First-principles data

Ba2Pd4AlSn (P-3m1) was studied in DFT (r2SCAN), where its volume-normalized absorption cross section of a small nanosphere in water (400–700 nm) equals 31 μm²/μm³ and its volume-normalized absorption cross section of a small nanosphere in water (700–1350 nm) equals 5.8 μm²/μm³.

CeP₆Sr₃Th₂ (C2/m, monoclinic) was studied in r²SCAN+rVV10, where its density-of-states mass of conduction electrons equals 13 m0, its NC (300 K) equals 1.2e+21 per cm³, its energy of the next conduction band above the lowest one equals 0.00 eV, its hole mass equals 0.84 m0, its valence-band density-of-states effective mass equals 1.4 m0 and its Nv at 300 K equals 4.1e+19 per cm³.

1T-TiSe2 (P-3m1) was studied in r²SCAN+D3, Reuss's bound, as under hydrostatic pressure, where its compression modulus equals 32 GPa.

Mn₄O₈Sr (C2/m, monoclinic) was studied in r²SCAN+U, where its compression modulus equals 83 GPa.

C15H17Br2FeN2O3 (P-1) was studied in r²SCAN+rVV10, where its EFG Vzz (Fe) equals 2.92 ×10²¹ V/m² and its asymmetry parameter of the electric field gradient at Fe equals 0.93.

HfMg₂O₄ (C2/m, monoclinic) was studied in DFT (PBEsol), where its static dielectric constant κ equals 14.

InLa₂Mg (Pmmm, orthorhombic) was studied in DFT (r2SCAN), where its imaginary part of the dielectric constant due to interband transitions at 0.5 eV equals 72, its imaginary part of the dielectric constant due to interband transitions at 0.75 eV equals 45, its imaginary part of the dielectric constant due to interband transitions at 1 eV equals 34, its imaginary part of the dielectric constant due to interband transitions at 1.25 eV equals 31, its imaginary part of the dielectric constant due to interband transitions at 1.5 eV equals 22 and its imaginary part of the dielectric constant due to interband transitions at 2 eV equals 23.

Within r²SCAN+rVV10, amorphous As20S40Se40 (remark: a learned potential made the glass; this method failed its lab check; its conductivities tend to be low) is found to have a harmonic Allen-Feldman heat conductivity at 300 K of 0.134 W/m·K and a thermal diffusivity α at 300 K of 0.0998 mm²/s.

MoV₆ (R3̄, rhombohedral) was studied in MACE-MPA-0 (machine-learned potential) (remark: without LO-TO splitting), where its maximum zone-center phonon frequency (no LO-TO splitting) equals 248 cm⁻¹.

Within r²SCAN+rVV10 with HSE06 band edges, substitutional F on the Se site (F_Se) in 2H-molybdenum(IV) selenide (P6₃/mmc, hexagonal) (under the most favorable growth conditions for the defect) (remark: The perfect crystal gains by a distortion that a defect or a carrier set off in another calculation, so it is probably unstable at 0 K, and these numbers are for the undistorted form) is found to have a formation energy (EF = Eg/2) of 1.49 eV.

Al₄As₂B₂₄BaW₂₄ (P4̄2m, tetragonal) was studied in DFT (r2SCAN), where its ρ equals 13.08 g/cm^3, its cohesion energy equals 6.96 eV atom⁻¹ and its N(EF) equals 0.276 per eV per atom.

Within DFT (r2SCAN), MnPtCuGa (F-43m) is found to have a Mn-site μ_spin magnitude (incl. SOC) of 3.85 Bohr magnetons and a net spin moment with SOC of 3.89 μB per formula unit.

amorphous Ga₂O₃-doped In₂O₃ (22 mol% Ga₂O₃) was studied in r²SCAN+rVV10 (remark: a learned potential made the glass; this method failed its lab check; its conductivities tend to be low), where its harmonic Allen-Feldman heat conductivity at 300 K equals 0.792 W/m·K and its thermal diffusivity α at 300 K equals 0.316 mm²/s.

Within r²SCAN+U+rVV10 shifted to the HSE06 gap, Cs2MnInCl6 (R-3m) is found to have an index of refraction at 589 nm for light polarized perpendicular to the c-axis of 1.73 and a nc(589 nm) of 0.54.

Within HSE03, kotulskite (palladium monotelluride) is found to have a N(E) within ~0.2 eV of EF of 0.387 states/eV per atom and a mean magnitude of the group velocity on the Fermi surface of 6.720 10⁵ m/s.

F₉GaSc₂ (P3̄m1, trigonal) was studied in DFT (r2SCAN), where its elastic shear modulus equals 48.4 GPa, its elastic modulus equals 126 GPa, its Poisson ratio equals 0.30, its ρ equals 2.99 g/cm^3, its B equals 107 GPa and its universal elastic anisotropy index equals 4.2.

N₅Ti₈ (P4̄m2, tetragonal) was studied in DFT (r2SCAN), where its Ti 3d PDOS at EF (states/eV/Ti atom) equals 0.72 and its N 2p PDOS at EF (states/eV/N atom) equals 0.072.

Within PET-OMat-S (machine-learned potential), ordered GeS₀.₅Se₁.₅ (C2, monoclinic) is found to have a compression modulus of 15 GPa.

Within DFT (r2SCAN), GeMnPt (P6̄m2, hexagonal) is found to have an unscreened plasma frequency of 5.53 eV, a √⟨v_F²⟩ of 7.30 ×10⁵ m/s, a bulk resistivity × electron mean free path of 12.9 ×10⁻¹⁶ Ω m², a lowest plasma frequency ωp of 5.52 eV, a highest plasma frequency ωp in any direction of 5.54 eV and a product of bulk resistivity and mean free path (ρ0λ) along the optimal axis of 12.0 ×10⁻¹⁶ Ω m².

GeN₂SnY₄ (P6̄m2, hexagonal) was studied in DFT (r2SCAN), where its imaginary part of the dielectric constant due to interband transitions at 0.5 eV equals 31, its imaginary part of the dielectric constant due to interband transitions at 0.75 eV equals 26, its imaginary part of the dielectric constant due to interband transitions at 1 eV equals 25, its imaginary part of the dielectric constant due to interband transitions at 1.25 eV equals 28, its imaginary part of the dielectric constant due to interband transitions at 1.5 eV equals 22 and its imaginary part of the dielectric constant due to interband transitions at 2 eV equals 11.

Within r²SCAN+rVV10, BaSnTe2 (P21/c) is found to have an rms displacement of Ba along the a axis at 298 K of 0.149 Å, an rms displacement of Ba along the b axis at 298 K of 0.144 Å, a √⟨u_c²⟩ of Ba at 298 K of 0.124 Å, an rms displacement of Sn along the a axis at 298 K of 0.149 Å, an rms displacement of Sn along the b axis at 298 K of 0.154 Å and a √⟨u_c²⟩ of Sn at 298 K of 0.169 Å.

BaFeMoP₂ (I4̄m2, tetragonal) was studied in DFT (r2SCAN), where its volume-normalized absorption cross section of a small nanosphere in water (400–700 nm) equals 15 μm²/μm³ and its volume-normalized absorption cross section of a small nanosphere in water (700–1350 nm) equals 6.9 μm²/μm³.

B₄Ir₃Y (P6₃/m, hexagonal) was studied in DFT (r2SCAN), where its volume per atom equals 11 Å³ per atom.

Within DFT (r2SCAN), WTi3O8 (Immm) (-1.2% biaxial strain in the (001) plane) is found to have an a of 5.877 Å, a b of 6.459 Å, a unit cell dimension c of 6.668 Å, a ρ of 5.976 g/cm^3, an average nearest-neighbour interatomic distance of 1.952 Å and a minimum distance from W to its nearest neighbors of 1.949 Å.

Within DFT (r2SCAN), AuCuHf (I4mm, tetragonal) is found to have a net magnetic moment μ of 0.1 μ_B/atom.

Within DFT (r2SCAN), CaO₄₈P₁₂SrZr₈ (P1̄, triclinic) is found to have an EFG Vzz (Sr) of -11.9 ×10²¹ V/m², an asymmetry parameter of the electric field gradient at Sr of 0.07, a magnitude of e²qQ/h at the Sr site of 88.1 MHz, a highest ν_NQR(Sr) of 14.7 MHz, an EFG Vzz (Ca) of -4.59 ×10²¹ V/m² and an asymmetry parameter of the electric field gradient at Ca of 0.11.

Al₄Ca₃O₁₀Zn (Pca2₁, orthorhombic) was studied in DFT (r2SCAN), where its energy above the convex hull equals 9 meV atom⁻¹, its cohesion energy equals 5.93 eV atom⁻¹ and its ρ equals 3.28 g/cm^3.

Within r²SCAN+rVV10, BaIn₂Pd (Cmcm, orthorhombic) is found to have a formation energy from the elements of -0.7 eV atom⁻¹.

As₂Li₂O₈Th (P2₁/c, monoclinic) was studied in DFT (r2SCAN), where its formation energy from the elements equals -2.3 eV atom⁻¹.

Within DFT (r2SCAN), Ni₄Sn₂YZn (R3̄m, rhombohedral) is found to have a hyperbolic bandwidth of 0.00 eV and an average interband ε₂ between 800 and 2500 nm of 31.

amorphous Si₀.₈₁Sr₀.₁₉O₀.₆₂N₀.₇₉ was studied in r²SCAN+rVV10 (remark: a learned potential made the glass; this method failed its lab check; its conductivities tend to be low), where its harmonic Allen-Feldman heat conductivity at 300 K equals 0.890 W/m·K and its thermal diffusivity α at 300 K equals 0.465 mm²/s.

F₇In₂RbZn₂ (R32, rhombohedral) was studied in DFT (r2SCAN), where its magnitude of e²qQ/h at the Zn site equals 11.7 MHz, its highest ν_NQR(Zn) equals 3.50 MHz, its EFG Vzz (In) equals -12.3 ×10²¹ V/m², its asymmetry parameter of the electric field gradient at In equals 0.00, its magnitude of e²qQ/h at the In site equals 230 MHz and its highest ν_NQR(In) equals 38.3 MHz.